DFT-PBEsol gives rhombohedral B2CsNbO6 (space group R-3m) an arithmetic mean of the Voigt and Reuss shear moduli of 37.12 GPa, a VRH-averaged elastic modulus E of 92.34 GPa, a Poisson's ratio (Voigt–Reuss–Hill average) of 0.244, a polycrystalline longitudinal elastic wave velocity vl of 5.208 km s⁻¹ and a polycrystalline transverse sound velocity of 3.031 km s⁻¹. SevenNet-l3i5 (machine-learned potential) gives cubic H6TiY (space group Fm-3m) an arithmetic mean of the Voigt and Reuss shear moduli of 18.72 GPa, a VRH-averaged elastic modulus E of 50.36 GPa, a C11 of 125.1 GPa, a C12 of 18.85 GPa, a C44 of 7.62 GPa and a Poisson's ratio (Voigt–Reuss–Hill average) of 0.345. MACE-MPA-0 (machine-learned potential) gives hexagonal InO3Ti4 (space group P6_3/mmc) an arithmetic mean of the Voigt and Reuss shear moduli of 57.75 GPa, a VRH-averaged elastic modulus E of 153.6 GPa, a C11 of 191.9 GPa, a C12 of 102.3 GPa, a C13 of 128.9 GPa and a C33 of 301.5 GPa. MACE-MPA-0 (machine-learned potential) predicts that cubic MgMo5S8 (space group F-43m) has an arithmetic mean of the Voigt and Reuss shear moduli of 22.75 GPa, a VRH-averaged elastic modulus E of 64.56 GPa, a C11 of 153.6 GPa, a C12 of 121.6 GPa, a C44 of 28.82 GPa and a Poisson's ratio (Voigt–Reuss–Hill average) of 0.419. PET-OMat-S (machine-learned potential) gives orthorhombic Ag4Ca2Ge3Sn (space group Amm2) an arithmetic mean of the Voigt and Reuss shear moduli of 21.14 GPa, a VRH-averaged elastic modulus E of 56.62 GPa, an ω_max(Γ) of the simulation cell of 237.8 1/cm, an E_mix (ref. CaAg2Ge2 and CaAg2Sn2, both I4/mmm) of 9.634 meV atom⁻¹, a Poisson's ratio (Voigt–Reuss–Hill average) of 0.339 and a polycrystalline longitudinal elastic wave velocity vl of 3.695 km s⁻¹. DFT-PBEsol gives orthorhombic Ge6MoW2 (space group C222) an arithmetic mean of the Voigt and Reuss shear moduli of 109.6 GPa, a VRH-averaged elastic modulus E of 274.8 GPa, a Poisson's ratio (Voigt–Reuss–Hill average) of 0.254, a polycrystalline longitudinal elastic wave velocity vl of 5.459 km s⁻¹, a polycrystalline transverse sound velocity of 3.137 km s⁻¹ and a θD from elastic constants of 421.5 K. PET-MAD-S 1.6 (machine-learned potential) gives GaB2P3 (space group P3m1) an arithmetic mean of the Voigt and Reuss shear moduli of 97.13 GPa, a VRH-averaged elastic modulus E of 232.0 GPa, a C11 of 247.2 GPa, a C12 of 50.79 GPa, a C13 of 56.62 GPa and a C33 of 324.6 GPa. PET-OMat-S (machine-learned potential) predicts that trigonal Br3Cs2I3Mo (space group P-3m1) (2/2 superlattice) has an arithmetic mean of the Voigt and Reuss shear moduli of 2.04 GPa, a VRH-averaged elastic modulus E of 5.42 GPa, a C11 of 16.11 GPa, a C12 of 6.43 GPa, a C13 of 0.63 GPa and a C33 of 6.72 GPa. PET-OMat-S (machine-learned potential) gives Pu2Pt2Ge (space group P4/mbm) (remark: not the ground state) an arithmetic mean of the Voigt and Reuss shear moduli of 27.49 GPa, a VRH-averaged elastic modulus E of 75.69 GPa, a C11 of 122.4 GPa, a C12 of 81.48 GPa, a C13 of 93.92 GPa and a C33 of 146.4 GPa. DFT-PBEsol gives trigonal CLaN2O2Y (space group P3m1) an arithmetic mean of the Voigt and Reuss shear moduli of 25.55 GPa, a VRH-averaged elastic modulus E of 71.41 GPa, a C11 of 167.8 GPa, a C12 of 88.04 GPa and a C13 of 83.26 GPa. SevenNet-l3i5 (machine-learned potential) predicts that tetragonal Hf4InPd5 (space group P4/mmm) has an arithmetic mean of the Voigt and Reuss shear moduli of 15.52 GPa, a VRH-averaged elastic modulus E of 44.66 GPa, a C11 of 137.3 GPa, a C12 of 121.5 GPa, a C13 of 110.6 GPa and a C33 of 138.3 GPa. PET-OMat-S (machine-learned potential) gives cubic Cl6Cs2KRh (space group Fm-3m) an arithmetic mean of the Voigt and Reuss shear moduli of 8.67 GPa, a VRH-averaged elastic modulus E of 22.50 GPa, a C11 of 39.04 GPa, a C12 of 8.40 GPa, a C44 of 5.80 GPa and a Poisson's ratio (Voigt–Reuss–Hill average) of 0.298. EAM (force field) gives tetragonal MgPt3 (space group I4/mmm) an arithmetic mean of the Voigt and Reuss shear moduli of 45.13 GPa, a VRH-averaged elastic modulus E of 126.8 GPa, a C11 of 256.1 GPa, a C12 of 209.4 GPa, a C13 of 200.7 GPa and a C33 of 259.9 GPa. PET-OMat-S (machine-learned potential) gives orthorhombic Ag3Ti2 (space group Cmcm) an arithmetic mean of the Voigt and Reuss shear moduli of 35.77 GPa, a VRH-averaged elastic modulus E of 96.45 GPa, a Poisson's ratio (Voigt–Reuss–Hill average) of 0.348, a polycrystalline longitudinal elastic wave velocity vl of 4.362 km s⁻¹, a polycrystalline transverse sound velocity of 2.106 km s⁻¹ and a θD from elastic constants of 272.6 K. DFT-PBEsol predicts that triclinic C4CdHgN4SSe3 (space group P1) has an arithmetic mean of the Voigt and Reuss shear moduli of 2.63 GPa, a VRH-averaged elastic modulus E of 6.75 GPa, an ω_max(Γ) of the simulation cell of 2156 1/cm, an E_mix (ref. CdHgC4N4Se4 and CdHgC4N4S4, both I-4) of -0.090 meV atom⁻¹, a Poisson's ratio (Voigt–Reuss–Hill average) of 0.282 and a polycrystalline longitudinal elastic wave velocity vl of 1.566 km s⁻¹. PET-MAD-S 1.6 (machine-learned potential) predicts that cubic Cu2Na (space group Fd-3m) has an arithmetic mean of the Voigt and Reuss shear moduli of 35.56 GPa, a VRH-averaged elastic modulus E of 90.39 GPa, a C11 of 107.3 GPa, a C12 of 44.90 GPa, a C44 of 38.80 GPa and a Poisson's ratio (Voigt–Reuss–Hill average) of 0.271. MACE-MPA-0 (machine-learned potential) predicts that monoclinic CoSbTe (space group P2_1/c) has an arithmetic mean of the Voigt and Reuss shear moduli of 58.20 GPa, a VRH-averaged elastic modulus E of 145.7 GPa, an ω_max(Γ) of the simulation cell of 245.3 1/cm, a Poisson's ratio (Voigt–Reuss–Hill average) of 0.252, a polycrystalline longitudinal elastic wave velocity vl of 4.668 km s⁻¹ and a polycrystalline transverse sound velocity of 2.687 km s⁻¹. DFT-r2SCAN predicts that tetragonal Br4Rb2S (space group I4/mmm) has an arithmetic mean of the Voigt and Reuss shear moduli of 6.40 GPa, a VRH-averaged elastic modulus E of 16.06 GPa, a C11 of 19.90 GPa, a C12 of 5.70 GPa and a C13 of 7.01 GPa. MACE-MPA-0 (machine-learned potential) gives monoclinic Mg4S2SeTe (space group Cm) an arithmetic mean of the Voigt and Reuss shear moduli of 15.60 GPa, a VRH-averaged elastic modulus E of 41.94 GPa, a Poisson's ratio (Voigt–Reuss–Hill average) of 0.344, a polycrystalline longitudinal elastic wave velocity vl of 4.816 km s⁻¹, a polycrystalline transverse sound velocity of 2.345 km s⁻¹ and a θD from elastic constants of 261.7 K. PET-OMat-S (machine-learned potential) predicts that Mg2Zn3CdSe2Te4 (space group C2) has an arithmetic mean of the Voigt and Reuss shear moduli of 17.91 GPa, a VRH-averaged elastic modulus E of 46.96 GPa, an ω_max(Γ) of the simulation cell of 272.5 1/cm, an E_mix (ref. MgZn2SeTe2 and MgCd2SeTe2, both Imm2) of 4.673 meV atom⁻¹, a Poisson's ratio (Voigt–Reuss–Hill average) of 0.311 and a polycrystalline longitudinal elastic wave velocity vl of 3.708 km s⁻¹. PET-OMat-S (machine-learned potential) predicts that monoclinic CN2NbTa2 (space group Pm) has an arithmetic mean of the Voigt and Reuss shear moduli of 161.2 GPa, a VRH-averaged elastic modulus E of 406.6 GPa, a Poisson's ratio (Voigt–Reuss–Hill average) of 0.261, a polycrystalline longitudinal elastic wave velocity vl of 6.564 km s⁻¹, a polycrystalline transverse sound velocity of 3.733 km s⁻¹ and a θD from elastic constants of 542.1 K. MACE-MPA-0 (machine-learned potential) gives Zr4AgZn (space group P4/mmm) an arithmetic mean of the Voigt and Reuss shear moduli of 33.40 GPa, a VRH-averaged elastic modulus E of 90.20 GPa, a C11 of 144.8 GPa, a C12 of 63.31 GPa, a C13 of 94.73 GPa and a C33 of 109.6 GPa.